Formula  Space group  Method  Result
YScGe4  P2/c  PBEsol  volume of the unit cell 242.6 Å³; number of formula units Z 2
BaTa2F6  P-31m  PBEsol  unit cell volume (9 atoms) 132.3 Å³
Pb5S4Se  C2/m, monoclinic  PBE  volume of the conventional unit cell 551.3 Å³; number of formula units Z 2; volume per atom 27.56 Å³
CaPdAg  Imma, orthorhombic  HSE06  cell volume 247.9 Å³; number of atoms in the cell 12; volume per atom 20.66 Å³
hexagonal K3Sb  -  PBEsol  cell volume V 333.9 Å³; number of formula units Z 2
SrAgGe3  I4mm, tetragonal  PBEsol  cell volume V 214.1 Å³; number of formula units Z 2
TiNi4Ga  Cmmm, orthorhombic  PBEsol  cell volume (12 atoms) 147.7 Å³
LiYbAu2P2  P-3m1  r2SCAN+rVV10  unit cell volume (Z = 1) 108.2 Å³
LaSc2N3  P-3m1, trigonal  MACE-MPA-0+D3(BJ) (machine-learned potential)  conventional cell volume 79.32 Å³; number of atoms in the cell 6; volume per atom 13.22 Å³
RbK2InAs2  Cmce, orthorhombic  r2SCAN+rVV10  volume of the unit cell 1531 Å³; number of formula units Z 8
KMn2InBr6  C2/c, monoclinic  r2SCAN+U+rVV10  conventional cell volume 1314 Å³; number of atoms in the cell 40; volume per atom 32.84 Å³
Mg4Sn3  Immm, orthorhombic  HISS  cell volume V (Z = 2) 326.4 Å³; volume per atom 23.31 Å³
HfVMo2N2  Amm2, orthorhombic  r2SCAN  unit-cell volume 151.0 Å³; number of atoms in the cell 12
Na2Zn2SiSe  P4mm, tetragonal  PBEsol  cell volume 122.7 Å³; number of formula units Z 1
Na2Zn16Al  R3m, rhombohedral  r2SCAN  volume of the conventional unit cell (hexagonal axes) 898.9 Å³; number of formula units Z 3
La4ZnTe3  Cmmm, orthorhombic  r2SCAN  unit cell volume (Z = 2) 537.6 Å³
P2-NaCoO2  -  r2SCAN+U  conventional cell volume 74.80 Å³; number of atoms in the cell 8
PbSn2Se3  C2/m  PET-OMAD-S (machine-learned potential)  conventional cell volume 324.3 Å³; number of atoms in the cell 12
Bi3Sc3Mo2Se10S3  P312, trigonal  HSE06+D3  cell volume V 970.2 Å³; number of atoms in the cell 42; volume per atom 23.10 Å³
Ti6Nb2CN  Fm-3m  PET-OMat-S (machine-learned potential)  unit cell volume 596.8 Å³; number of atoms in the cell 40; volume per atom 14.92 Å³
BaMg2AgAu  I4mm, tetragonal  r2SCAN  unit cell volume 258.8 Å³; number of atoms in the cell 10
rock salt ScP  -  r2SCAN  cell volume 150.4 Å³; number of formula units Z 4
SnPbCd2SeTe3  Pm, monoclinic  HSE06  volume of the unit cell 275.3 Å³; number of atoms in the cell 8
Ti3AlC  Pm-3m  LAK  unit-cell volume 74.34 Å³; number of atoms in the cell 5
Y2CoPd3  R-3m, rhombohedral  PBEsol  volume of the unit cell (hexagonal axes, 18 atoms) 311.0 Å³
Ca2MnN3  C2/c, monoclinic  PBE  cell volume V (24 atoms) 453.4 Å³
BaLa5Ga3  P1, triclinic  r2SCAN  unit cell volume (72 atoms) 2429 Å³
MoAl  Fd-3m, cubic  HSE06  conventional cell volume 235.7 Å³; number of atoms in the cell 16
Na2TaNbO6  R3, rhombohedral  SevenNet-l3i5 (machine-learned potential)  unit-cell volume (hexagonal axes) 372.1 Å³; number of atoms in the cell 30
KGd4H3Br8  Pmm2  r2SCAN  conventional cell volume (16 atoms) 457.1 Å³
LaMg2Rh  Cmcm, orthorhombic  r2SCAN  unit-cell volume (16 atoms) 369.9 Å³
SbI2Br3Cl6  C2/m, monoclinic  r2SCAN+rVV10  unit-cell volume (Z = 2) 776.4 Å³